Simulation summary

According to G0W0@r²SCAN, C14 MoBe2 (P6_3/mmc) has an excited-electron lifetime at 2 eV from one-shot GW of 12.6 fs, a hot-electron inelastic mean free path at 2 eV calculated with G0W0 of 5.9 nm, a hot-electron inelastic mean free path at 5 eV calculated with G0W0 of 1.2 nm, a hot-hole lifetime at 2 eV (G0W0) of 8.6 fs and a hot-hole inelastic mean free path λ_h at 2 eV from one-shot GW of 2.3 nm.